In<sub>3</sub>S<sub>4</sub> (space group Fd-3m) was studied in DFT-r2SCAN, where its ρ<sub>ph</sub>(300 K) along the best-conducting direction (r2SCAN, SOC-corrected where applicable) equals 145.25 micro-ohm cm.